Sr6YMn(BO3)6 [P-1] by r2SCAN+U -> isochoric heat capacity (50 K) 96 J/(mol K), isochoric heat capacity (100 K) 259 J/(mol K), isochoric heat capacity (200 K) 442 J/(mol K), isochoric heat capacity (298 K) 544 J/(mol K), isochoric heat capacity (600 K) 691 J/(mol K), isochoric heat capacity (1000 K) 752 J/(mol K)
Na3AlP2 [Ibam] by r²SCAN -> isochoric heat capacity (50 K) 35.4 J/(mol K), isochoric heat capacity (100 K) 82.2 J/(mol K), isochoric heat capacity (200 K) 123.6 J/(mol K), isochoric heat capacity (298 K) 136.2 J/(mol K), isochoric heat capacity (600 K) 146.4 J/(mol K), isochoric heat capacity (1000 K) 148.2 J/(mol K)
BaSrMo2O8 [I-4m2] by r²SCAN -> isochoric heat capacity (50 K) 68 J/(mol K), isochoric heat capacity (100 K) 134 J/(mol K), isochoric heat capacity (200 K) 199 J/(mol K), isochoric heat capacity (298 K) 232 J/(mol K), isochoric heat capacity (600 K) 275 J/(mol K), isochoric heat capacity (1000 K) 289 J/(mol K)
hexagonal Gd2O2S [P-3m1] by r²SCAN -> isochoric heat capacity (50 K) 21.0 J/(mol K), isochoric heat capacity (100 K) 54.0 J/(mol K), isochoric heat capacity (200 K) 91.5 J/(mol K), isochoric heat capacity (298 K) 107.0 J/(mol K), isochoric heat capacity (600 K) 120.0 J/(mol K), isochoric heat capacity (1000 K) 123.0 J/(mol K)
orthorhombic Na2Mo2O7 (sodium dimolybdate) [Cmce] by r²SCAN -> isochoric heat capacity (50 K) 42 J/(mol K), isochoric heat capacity (100 K) 106 J/(mol K), isochoric heat capacity (200 K) 175 J/(mol K), isochoric heat capacity (298 K) 209 J/(mol K), isochoric heat capacity (600 K) 251 J/(mol K), isochoric heat capacity (1000 K) 265 J/(mol K); vs experiment: heat capacity = 217.15 J/(mol K) (298 K)
MnP2O8 [C2/c] by r2SCAN+U -> isochoric heat capacity (50 K) 18 J/(mol K), isochoric heat capacity (100 K) 57 J/(mol K), isochoric heat capacity (200 K) 126 J/(mol K), isochoric heat capacity (298 K) 170 J/(mol K), isochoric heat capacity (600 K) 233 J/(mol K), isochoric heat capacity (1000 K) 257 J/(mol K)
cubic Hf6Co7Al16 [Fm-3m] by r²SCAN -> isochoric heat capacity (50 K) 119 J/(mol K), isochoric heat capacity (100 K) 325 J/(mol K), isochoric heat capacity (200 K) 557 J/(mol K), isochoric heat capacity (298 K) 638 J/(mol K), isochoric heat capacity (600 K) 702 J/(mol K), isochoric heat capacity (1000 K) 716 J/(mol K)
orthorhombic Na2Li3FeO4 [Pnnm] by r2SCAN+U -> isochoric heat capacity (50 K) 22 J/(mol K), isochoric heat capacity (100 K) 74 J/(mol K), isochoric heat capacity (200 K) 152 J/(mol K), isochoric heat capacity (298 K) 192 J/(mol K), isochoric heat capacity (600 K) 232 J/(mol K), isochoric heat capacity (1000 K) 243 J/(mol K)